Simulation summary

ScAgAu4 (space group C2/m)
functional: r2SCAN
unit cell volume: 216.7 Å³
number of atoms in the cell: 12
volume per atom: 18.06 Å³

Th2CN (space group I41/amd)
functional: PBE
unit cell volume: 293.9 Å³
number of atoms in the cell: 16
volume per atom: 18.37 Å³

ZnAl4As4S (space group R3m)
functional: SevenNet-0 (machine-learned potential)
unit cell volume (hexagonal axes, Z = 3): 687.3 Å³

SbS (space group P-3m1)
functional: r²SCAN+D3(BJ)
unit cell volume: 307.3 Å³
number of formula units Z: 6

KAg2AsO4 (space group I-42m)
functional: r2SCAN
unit cell volume: 244.8 Å³
number of atoms in the cell: 16
volume per atom: 15.30 Å³

Mn4Ni3Ga (space group P4/mmm)
functional: r2SCAN
unit cell volume (8 atoms): 103.5 Å³
volume per atom: 12.94 Å³

cubic SrTiO3 (space group Pm-3m)
functional: PBEsol
unit cell volume (Z = 1): 58.98 Å³

ordered Na0.5Li0.5SnBr3 (space group R3)
functional: r2SCAN
unit cell volume (hexagonal axes, 30 atoms): 973.8 Å³

Ba2SrIrS6 (space group Fm-3m)
functional: GAM
unit cell volume (40 atoms): 1080 Å³

InSbSSe2 (space group P3m1)
functional: r²SCAN+D3(BJ)
unit cell volume: 126.6 Å³
number of formula units Z: 1
volume per atom: 25.33 Å³

SiSn (space group P3m1)
functional: PET-MAD-S 1.6 (machine-learned potential)
unit cell volume: 274.0 Å³
number of formula units Z: 5
volume per atom: 27.40 Å³

ordered Mg0.75Cd0.125Hg0.125F2 (space group C2/m)
functional: SevenNet-l3i5 (machine-learned potential)
unit cell volume: 605.2 Å³
number of atoms in the cell: 48
volume per atom: 12.61 Å³

ScBr2I (space group C2/m)
functional: vdW-DF
unit cell volume (Z = 4): 578.2 Å³
volume per atom: 36.14 Å³

Sr6Ga2RuO12 (space group C2/m)
functional: r2SCAN
unit cell volume: 570.4 Å³
number of atoms in the cell: 42

SrMn2Te3 (space group P-3m1)
functional: r2SCAN
remark: not the ground state
unit cell volume (Z = 1): 174.4 Å³

Mn2PI (space group R-3m)
functional: PBE
unit cell volume (hexagonal axes, 12 atoms): 242.7 Å³
volume per atom: 20.22 Å³

AlPON2 (space group Cc)
functional: r2SCAN
unit cell volume: 244.4 Å³
number of atoms in the cell: 20

cubic Heusler Mn3Ga
functional: PET-OMat-S (machine-learned potential)
remark: not the ground state
unit cell volume (Z = 4): 192.8 Å³

AuAlO2 (space group P3m1)
functional: PBE
remark: doubtful: it relaxed to a cell whose proportions differ from the given one's by over 8%
unit cell volume: 57.25 Å³
number of formula units Z: 1

C12H6N2O2S (space group P21/c)
functional: rVV10
unit cell volume: 983.5 Å³
number of atoms in the cell: 92
volume per atom: 10.69 Å³

Y2Rh2Ga (space group C2/c)
functional: r2SCAN
unit cell volume: 399.4 Å³
number of atoms in the cell: 20

Rb4ThO4 (space group C2/m)
functional: r2SCAN
unit cell volume: 414.2 Å³
number of atoms in the cell: 18
volume per atom: 23.01 Å³

La10Cu2Sn3Bi3 (space group P-62m)
functional: r²SCAN+rVV10
unit cell volume (Z = 1): 557.1 Å³

BaLuCdPSe2 (space group Cmcm)
functional: r²SCAN+rVV10
unit cell volume: 626.9 Å³
number of atoms in the cell: 24
volume per atom: 26.12 Å³

Sn2SSe (space group R-3m)
functional: AM05
unit cell volume (hexagonal axes): 308.7 Å³
number of formula units Z: 3

NaCoPtO4 (space group Pmmn)
functional: r2SCAN
unit cell volume: 333.5 Å³
number of formula units Z: 4

RaCeO3 (space group Imma)
functional: r2SCAN
unit cell volume (20 atoms): 355.0 Å³

Zn2P2Se6 (zinc phosphorus triselenide) (space group C2/m)
functional: HSE06+D3
unit cell volume (20 atoms): 435.8 Å³
volume per atom: 21.79 Å³

SrZn2F6 (space group P-31m)
functional: r2SCAN
unit cell volume: 127.3 Å³
number of formula units Z: 1

InGa4P2Sb3 (space group R3m)
functional: r2SCAN
unit cell volume (hexagonal axes): 793.4 Å³
number of formula units Z: 3

MgSnAsP (space group Cc)
functional: r²SCAN+rVV10
unit cell volume: 416.5 Å³
number of formula units Z: 4
volume per atom: 26.03 Å³

KLuTe2 (space group P63/mmc)
functional: r²SCAN+rVV10
unit cell volume (Z = 2): 273.0 Å³